DFT results

r²SCAN run on BiIn4Mg5 (P4/mmm) finished: mean Bader charge on magnesium atoms = 1.42 e, mean Bader charge on indium atoms = -1.40 e, mean Bader charge on bismuth atoms = -1.48 e